DFT results

PSb3Si4Ta2V2 (I4mm)
functional: PBEsol+DMFT
Sommerfeld constant: 9.32 mJ/(mol K²)

CoPdSb2 (cobalt palladium antimonide) (P-3m1), (10-10) facet, 6.8 Å thin film
functional: PBEsol+DMFT
Sommerfeld constant: 11.220 mJ/(mol K²)

Sc2NiAl (P4/mmm), on the lattice of Sc2NiIn
functional: PBEsol+DMFT
Sommerfeld constant: 6.836 mJ/(mol K²)

Mn2FeNi2 intermetallic (C2/m)
functional: PBEsol+DMFT
Sommerfeld constant: 50.90 mJ/(mol K²)

CaRh2Zn2B (calcium rhodium zinc boride) (P4/mmm)
functional: PBEsol+DMFT
Sommerfeld constant: 5.340 mJ/(mol K²)

Nb2B (niobium boride) (R-3m), keeping the Zr2B lattice
functional: PBEsol+DMFT
Sommerfeld constant: 10.692 mJ/(mol K²)

WMoN (tungsten molybdenum nitride) (P4/nmm), keeping the VMoN lattice
functional: PBEsol+DMFT
Sommerfeld constant: 3.807 mJ/(mol K²)

C2NbSiTa2 (I4mm)
functional: PBEsol+DMFT
Sommerfeld constant: 4.032 mJ/(mol K²)

NiCu2Al3 intermetallic (Cmmm)
functional: PBEsol+DMFT
Sommerfeld constant: 2.832 mJ/(mol K²)

WCo7 intermetallic (I4/mmm)
functional: PBEsol+DMFT
Sommerfeld constant: 79.160 mJ/(mol K²)

MoAlO2 (R-3m), at 16 GPa
functional: PBEsol+DMFT
Sommerfeld constant: 2.852 mJ/(mol K²)

Zr2MoSi6 (zirconium molybdenum silicide) (C222), (001) facet, 20.0 Å thin film
functional: PBEsol+DMFT
Sommerfeld constant: 8.100 mJ/(mol K²)

ScMo2Al3In intermetallic (Fmm2)
functional: PBEsol+DMFT
Sommerfeld constant: 9.023 mJ/(mol K²)

V3N2 (vanadium nitride) (R-3c), (0001) facet, 4.7 Å thin film
functional: PBEsol+DMFT
Sommerfeld constant: 20.200 mJ/(mol K²)

S5SnTeV2 (P3m1), (0001) in-plane biaxial strain of +0.5%
functional: PBEsol+DMFT
Sommerfeld constant: 43.605 mJ/(mol K²)

Zr2V2CN3 (Cmmm)
functional: PBEsol+DMFT
Sommerfeld constant: 16.024 mJ/(mol K²)

MoRh2Co intermetallic (I4/mmm)
functional: PBEsol+DMFT
Sommerfeld constant: 25.336 mJ/(mol K²)

Co2BiO6 (cobalt bismuth oxide) (P-31m)
functional: PBEsol+DMFT
Sommerfeld constant: 45.486 mJ/(mol K²)

NiSSe (R-3m)
functional: PBEsol+DMFT
Sommerfeld constant: 3.468 mJ/(mol K²)

GeMo2Si7W2 (I4mm), at 4.5 gigapascals
functional: PBEsol+DMFT
Sommerfeld constant: 2.29 mJ/(mol K²)

TiHfSb (titanium hafnium antimonide) (I4/mmm)
functional: PBEsol+DMFT
Sommerfeld constant: 9.681 mJ/(mol K²)

CrMo2CN2 (P-6m2), (11-20) surface, 4.2 Å film
functional: PBEsol+DMFT
Sommerfeld constant: 15.594 mJ/(mol K²)

ZnTi2O4 (zinc titanium oxide) (Cmcm)
functional: PBEsol+DMFT
Sommerfeld constant: 8.827 mJ/(mol K²)

Fe2Ga intermetallic (I4/mcm)
functional: PBEsol+DMFT
Sommerfeld constant: 114.66 mJ/(mol K²)

Y5Nb2O12 (yttrium niobium oxide) (C2/m), (001) in-plane biaxial strain of -1%
functional: PBEsol+DMFT
Sommerfeld constant: 3.89 mJ/(mol K²)

CoNi7 intermetallic (Fm-3m)
functional: PBEsol+DMFT
Sommerfeld constant: 197.60 mJ/(mol K²)

TaWCo6 intermetallic (Pmm2), (001) in-plane biaxial strain of +1%
functional: PBEsol+DMFT
Sommerfeld constant: 48.448 mJ/(mol K²)

PdAgSn4 (P4/mmm), (101) surface, 7.6 Å film
functional: PBEsol+DMFT
Sommerfeld constant: 4.992 mJ/(mol K²)

RhCo6Pt (P4/mmm)
functional: PBEsol+DMFT
Sommerfeld constant: 102.80 mJ/(mol K²)

TiIrRhPt (Pmmm)
functional: PBEsol+DMFT
Sommerfeld constant: 4.700 mJ/(mol K²)

Ca2RuAgO6 (calcium ruthenium silver oxide) (R3)
functional: PBEsol+DMFT
Sommerfeld constant: 40.43 mJ/(mol K²)

Ca3CrN3 (calcium chromium nitride) (Cmcm)
functional: PBEsol+DMFT
Sommerfeld constant: 22.631 mJ/(mol K²)